## CsCl-type AgZn
DFT (LDA) results
conventional cell volume: 29.22 Å³
number of formula units Z: 1